DFT results

r2SCAN + SOC predicts that TlI-type silver chloride (space group Cmcm, orthorhombic) has a spin-splitting energy ΔE (VB) of 0.00 meV, a linear-in-k valence-band spin-splitting parameter of 0.00 eV Å, a conduction-band spin splitting of 0.00 meV and a conduction-band spin-splitting constant α of 0.00 eV Å.

r2SCAN+rVV10 predicts that orthorhombic Ca<sub>2</sub>CdAs<sub>2</sub> (space group Cmc2<sub>1</sub>, orthorhombic) has a percentage lattice strain Δa/a at 1% volume dilatation of 0.16, a relative change in lattice constant b (%) for a volume expansion of 1% of 0.20 and a percent expansion of the c axis for 1% volume expansion of 0.64.

DFT-r2SCAN gives orthorhombic Ir<sub>2</sub>TaSi (space group Cmcm, orthorhombic) a volume-normalized absorption cross section of a small nanosphere in water (400–700 nm) of 8.9 μm²/μm³ and a volume-normalized absorption cross section of a small nanosphere in water (700–1350 nm) of 3.5 μm²/μm³.

DFT-r2SCAN gives monoclinic Ce<sub>5</sub>YP<sub>6</sub> (space group C2/m, monoclinic) a first-neighbor distance r(Y–P) of 2.90 Å and a first-neighbor distance r(Ce–P) of 2.94 Å.

r2SCAN+U predicts that monoclinic CsV<sub>3</sub>O(PO<sub>4</sub>)(P<sub>2</sub>O<sub>7</sub>)<sub>2</sub> (space group Cm, monoclinic) has an electron band mass of 6.20 m0.

r2SCAN+U gives triclinic Lu<sub>2</sub>MgCrO<sub>6</sub> (space group P-1, triclinic) a ⟨μ<sub>spin</sub>(Cr)⟩ including induced moments of 2 μB.

WC predicts that orthorhombic Hf<sub>3</sub>W (space group Immm, orthorhombic) has a near-Fermi-level density of states (DOS, window half-width ≈ 0.2 eV) of 0.957 states/eV per atom and an average band velocity magnitude at E<sub>F</sub> of 3.656 10⁵ m/s.

DFT-PBEsol predicts that Ag2SiSe3 (space group C2/c) has a lowest optical phonon frequency at Γ (imaginary shown as negative) of -47.14 cm⁻¹.